Calculated properties

ordered Sb2Se1.5S1.5 [Pmn21, no. 31], -0.8% biaxial strain parallel to (010) by DFT-LDA → mh* (harmonic average over directions) 0.910 m_0, ΔE vs. the undeformed cell 0.869 meV/atom, mean biaxial stress (tension positive) -0.710 GPa
RhAuZn2 [P4/mmm] by r2SCAN meta-GGA → heat of formation -0.38 eV atom⁻¹
MgGeN2 [R3m] by r2SCAN meta-GGA (remark: doubtful) → mh* (harmonic average over directions) 0.556 m_0
magnesium zinc nitride (Mg2ZnN2) [P3m1, no. 156] by r2SCAN meta-GGA → D_calc 4.16 g cm⁻³, crystal binding energy relative to isolated atoms 3.48 eV atom⁻¹